We ran PET-OMAD-S (machine-learned potential) on PtAl (P4/nmm) and found that its relative energy E_rel (reference: P213 structure) is 103.5 meV atom⁻¹.